Calculated properties

| formula | symmetry | system | method | remark | result | experiment |
|---|---|---|---|---|---|---|
| non-crystalline Si₀.₄₃Al₀.₃Y₀.₂₇O₁.₃₆N₀.₂₄ | - | - | a learned potential | - | density 3.436 g cm⁻³; atomic number density ρ_0 77.565 atoms/nm³; average cation CN 4.780 | - |
| Co₂CaAs₂ | I4/mmm | - | r2SCAN | - | density 6.32 g cm⁻³; E_hull (compound itself excluded from the hull) -3 meV atom⁻¹; cohesive energy 4.04 eV per atom; density of states at the Fermi energy 0.43 per eV per atom | - |
| La3Cu3P4 | I-43d | - | PBEsol | - | density 6.43 g cm⁻³; E_hull (compound itself excluded from the hull) 123 meV atom⁻¹ | - |
| Zr₂Sc₃CsN₆ | P-3m1 | - | r2SCAN | - | density 5.49 g cm⁻³; E_hull (compound itself excluded from the hull) 31 meV atom⁻¹; cohesive energy 6.19 eV per atom | - |
| Ba2CuF6 | C2/m | - | r2SCAN | - | density 5.77 g cm⁻³ | - |
| Mn₂Ba₃O₅ | Immm | - | r2SCAN | - | density 6.074 g cm⁻³; average nearest-neighbor distance 2.195 Å; cell length a 3.896 Å; b 3.997 Å; c lattice constant 21.13 Å; average distance from the Mn site to its 4 nearest neighbors 1.978 Å | - |
| scheelite-type strontium molybdate(VI) | I4₁/a | - | r²SCAN+U | - | density 4.69 g cm⁻³; E_hull (compound itself excluded from the hull) -251 meV atom⁻¹ | density 4.662 g/cm³ (scheelite) |
| CuLu₃O₅ | P6₃/mcm | - | r2SCAN | - | density 10.77 g cm⁻³; E_hull (compound itself excluded from the hull) 290 meV atom⁻¹; cohesive energy 6.47 eV per atom | - |
| non-crystalline SnO₂-Ga₂O₃-GeO₂ (molar ratio 68.7:20.5:10.8) | - | - | r²SCAN+rVV10 | a learned potential made the glass | density 6.093 g cm⁻³; E-modulus 119.592 GPa; mean coordination of the cations 5.493; mean bond distance 2.006 Å; ΔE_form -1.809 eV per atom | - |
| MoSc₂₄Y₇O₄₈ | R-3 | - | r2SCAN | - | density 4.25 g cm⁻³; E_hull (compound itself excluded from the hull) 41 meV atom⁻¹; cohesive energy 7.11 eV per atom | - |
| CdSr₃O₄ | Pm-3m | - | r2SCAN | - | density 5.65 g cm⁻³; E_hull (compound itself excluded from the hull) 39 meV atom⁻¹; cohesive energy 4.73 eV per atom | - |
| Nd₂(C₂H₁₀N₂)(SO₄)₄ | P-1 | - | r²SCAN+D4 | - | density 3.29 g cm⁻³; E_hull (compound itself excluded from the hull) 51 meV atom⁻¹ | - |
| Zn₄Au₄AgMgBa₂ | C2/m | - | r2SCAN | - | density 9.040 g cm⁻³; average nearest-neighbor distance 2.797 Å; cell length a 17.00 Å; b 4.505 Å; c lattice constant 7.875 Å; conventional unit cell angle β 117.5 degrees | - |
| non-crystalline Te₇₅Se₂₀Ge₅ | - | - | r²SCAN+rVV10 | a learned potential made the glass | density 5.44 g cm⁻³ | - |
| V₂Ba₃O₇ | I4/mmm | (100)-layered antiferromagnetic order | r2SCAN | - | density 6.283 g cm⁻³; average nearest-neighbor distance 2.152 Å | - |
| W₃MnB₈ | Fmmm | - | r2SCAN | not the ground state | density 11.06 g cm⁻³; average nearest-neighbor distance 1.959 Å; cell length a 6.073 Å; b 6.517 Å; c lattice constant 10.52 Å; average distance from Mn to its 12 nearest neighbors 2.385 Å | - |
| non-crystalline In₂O₃/Ga₂O₃-doped SnO₂ (15.2 mol% In₂O₃ and 6.1 mol% Ga₂O₃) | - | - | r²SCAN+rVV10 | a learned potential made the glass | density 6.60 g cm⁻³ | - |
| orthorhombic antiperovskite Ba₃GeO | - | - | r²SCAN+rVV10 | - | density 5.46 g cm⁻³; E_hull (compound itself excluded from the hull) -34 meV atom⁻¹; cohesive energy 4.28 eV per atom | - |
| CdSiAsP | Cc | - | r²SCAN+rVV10 | - | density 4.59 g cm⁻³; E_hull (compound itself excluded from the hull) 3 meV atom⁻¹; cohesive energy 3.42 eV per atom | - |
| WFeN₂ | P6₃/mmc | - | r2SCAN | - | density 11.32 g cm⁻³; cohesive energy 5.96 eV per atom | - |
| AlZn₂AgSe₄ | Pm | - | PBEsol | - | density 5.152 g cm⁻³; average nearest-neighbor distance 2.416 Å; cell length a 6.684 Å; b 3.977 Å; c lattice constant 7.052 Å; conventional unit cell angle β 90.18 degrees | - |
| FeHoC₂ | Amm2 | - | r2SCAN | - | density 8.40 g cm⁻³; E_hull (compound itself excluded from the hull) 25 meV atom⁻¹; density of states at the Fermi energy 0.38 per eV per atom | - |
| Sn2TaO6 | C2/c | - | r²SCAN+rVV10 | - | density 7.63 g cm⁻³; E_hull (compound itself excluded from the hull) 3 meV atom⁻¹; cohesive energy 5.97 eV per atom | - |
| Hf₃B | P-6m2 | - | r2SCAN | - | density 12.89 g cm⁻³; E_hull (compound itself excluded from the hull) 4 meV atom⁻¹; cohesive energy 6.72 eV per atom; density of states at the Fermi energy 0.42 per eV per atom | - |